Computed values

Task: estimate the r²SCAN+rVV10 result for Ba$_2$Sr$_2$As$_2$O (I4/mmm).
Answer: bulk over shear modulus 1.56, longitudinal sound speed 4.27 km/s, transverse sound speed 2.51 km/s, mean sound speed 2.78 km/s, Debye temperature 268 K and minimum lattice thermal conductivity 0.54 W/(m K)

Task: estimate the r²SCAN result for Na3BS3 (C2/c).
Answer: bulk over shear modulus 1.44, longitudinal sound speed 4.63 km/s, transverse sound speed 2.78 km/s, mean sound speed 3.07 km/s, Debye temperature 334 K and minimum lattice thermal conductivity 0.76 W/(m K)

Q: What does r²SCAN+rVV10 give for Sr2Bi2S5 (P-3m1)?
A: The bulk over shear modulus is 1.64, the longitudinal sound speed is 3.74 km/s, the transverse sound speed is 2.17 km/s, the mean sound speed is 2.41 km/s, the Debye temperature is 240 K and the minimum lattice thermal conductivity is 0.50 W/(m K).

Task: estimate the r²SCAN result for Zr$_2$Ag$_3$ (P4/nmm) (remark: metallic, and in good metals electrons carry most of the heat).
Answer: bulk over shear modulus 2.56, longitudinal sound speed 4.56 km/s, transverse sound speed 2.31 km/s, mean sound speed 2.59 km/s, Debye temperature 287 K and minimum lattice thermal conductivity 0.71 W/(m K)

Q: What does r²SCAN give for MnNiIrGa (I-4m2) (remark: metallic, and in good metals electrons carry most of the heat)?
A: The bulk over shear modulus is 2.46, the longitudinal sound speed is 5.07 km/s, the transverse sound speed is 2.60 km/s, the mean sound speed is 2.92 km/s, the Debye temperature is 369 K and the minimum lattice thermal conductivity is 1.0 W/(m K).

Q: What does r²SCAN give for HoN (Fm-3m)?
A: The bulk over shear modulus is 1.29, the longitudinal sound speed is 5.92 km/s, the transverse sound speed is 3.66 km/s, the mean sound speed is 4.03 km/s, the Debye temperature is 495 K and the minimum lattice thermal conductivity is 1.3 W/(m K).

Task: estimate the r²SCAN result for Dy2Rh3Ge5 (Ibam) (remark: metallic, and in good metals electrons carry most of the heat).
Answer: bulk over shear modulus 3.30, longitudinal sound speed 4.55 km/s, transverse sound speed 2.12 km/s, mean sound speed 2.38 km/s, Debye temperature 273 K and minimum lattice thermal conductivity 0.72 W/(m K)

Q: What does r²SCAN give for Ru$_2$NbIn (P4/mmm) (remark: metallic, and in good metals electrons carry most of the heat)?
A: The bulk over shear modulus is 2.34, the longitudinal sound speed is 5.62 km/s, the transverse sound speed is 2.93 km/s, the mean sound speed is 3.28 km/s, the Debye temperature is 386 K and the minimum lattice thermal conductivity is 1.0 W/(m K).

Task: estimate the r²SCAN result for BaSrMgF6 (P-31c).
Answer: bulk over shear modulus 2.57, longitudinal sound speed 4.58 km/s, transverse sound speed 2.32 km/s, mean sound speed 2.60 km/s, Debye temperature 298 K and minimum lattice thermal conductivity 0.76 W/(m K)

Task: estimate the r²SCAN result for Mg4GeSi (P4/mmm).
Answer: bulk over shear modulus 1.13, longitudinal sound speed 6.96 km/s, transverse sound speed 4.43 km/s, mean sound speed 4.87 km/s, Debye temperature 523 K and minimum lattice thermal conductivity 1.1 W/(m K)

Task: estimate the r²SCAN result for MoTe$_2$O$_7$ (P2$_1$/c).
Answer: bulk over shear modulus 1.26, longitudinal sound speed 3.41 km/s, transverse sound speed 2.12 km/s, mean sound speed 2.34 km/s, Debye temperature 282 K and minimum lattice thermal conductivity 0.70 W/(m K)

Task: estimate the r²SCAN result for MgCrRh2 (P4/mmm) (remark: metallic, and in good metals electrons carry most of the heat).
Answer: bulk over shear modulus 2.01, longitudinal sound speed 5.58 km/s, transverse sound speed 3.05 km/s, mean sound speed 3.40 km/s, Debye temperature 419 K and minimum lattice thermal conductivity 1.1 W/(m K)

Task: estimate the r²SCAN result for Ca$_3$MgPd$_4$ (P4/mmm) (remark: metallic, and in good metals electrons carry most of the heat).
Answer: bulk over shear modulus 2.72, longitudinal sound speed 4.12 km/s, transverse sound speed 2.05 km/s, mean sound speed 2.30 km/s, Debye temperature 252 K and minimum lattice thermal conductivity 0.62 W/(m K)

Q: What does r²SCAN give for AgAu$_4$Zn$_2$Si (R$\bar{3}$m) (remark: metallic, and in good metals electrons carry most of the heat)?
A: The bulk over shear modulus is 8.44, the longitudinal sound speed is 3.09 km/s, the transverse sound speed is 0.99 km/s, the mean sound speed is 1.12 km/s, the Debye temperature is 131 K and the minimum lattice thermal conductivity is 0.43 W/(m K).

Q: What does r²SCAN give for CuSc$_5$Se$_4$ (I4/m) (remark: metallic, and in good metals electrons carry most of the heat)?
A: The bulk over shear modulus is 1.61, the longitudinal sound speed is 5.47 km/s, the transverse sound speed is 3.19 km/s, the mean sound speed is 3.54 km/s, the Debye temperature is 387 K and the minimum lattice thermal conductivity is 0.89 W/(m K).

Q: What does r²SCAN give for Sr$_2$AgAu$_3$Ga$_4$ (P$\bar{4}$m2) (remark: metallic, and in good metals electrons carry most of the heat)?
A: The bulk over shear modulus is 2.89, the longitudinal sound speed is 3.49 km/s, the transverse sound speed is 1.70 km/s, the mean sound speed is 1.91 km/s, the Debye temperature is 205 K and the minimum lattice thermal conductivity is 0.50 W/(m K).